Computed values

| crystal | space group | functional | result |
|---|---|---|---|
| Al8SbP7 | F-43m | DFT-r2SCAN | cell volume V (64 atoms) 1380 Å³; volume per atom 21.56 Å³ |
| rock-salt magnesium monosulfide | Fm-3m | MACE-MPA-0 (machine-learned potential) | volume of the conventional unit cell 141.8 Å³; number of formula units Z 4 |
| CdPbTeO6 | P312 | DFT (LDA) | conventional cell volume (Z = 1) 115.4 Å³ |
| In4AlN4Sb | Imm2 | SevenNet-l3i5 (machine-learned potential) | cell volume 354.0 Å³; number of formula units Z 2 |
| Au3Ge2P4 | C2/c | DFT-r2SCAN | cell volume 707.0 Å³; number of atoms in the cell 36; volume per atom 19.64 Å³ |
| Y2TaNbO8 | C2 | DFT (LDA) | conventional cell volume 278.9 Å³; number of formula units Z 2 |
| Y2BiGaO7 | Imma | DFT-r2SCAN | unit cell volume (44 atoms) 554.8 Å³ |
| Fe2Ni4LiZnAl4 | Pm | DFT-PBE | unit cell volume (12 atoms) 142.8 Å³; volume per atom 11.90 Å³ |
| LaCu2SbS4 | P21 | DFT-PBE | unit cell volume (16 atoms) 358.6 Å³; volume per atom 22.41 Å³ |
| NaLiTiS3 | P21/m | DFT-r2SCAN | unit cell volume (Z = 2) 220.9 Å³ |
| PbSnNb2O6 | P4/mmm | MACE-MPA-0 (machine-learned potential) | unit cell volume 139.4 Å³; number of atoms in the cell 10 |
| BaGa4Te5 | C2/m | r²SCAN+rVV10 | conventional cell volume (40 atoms) 1408 Å³; volume per atom 35.20 Å³ |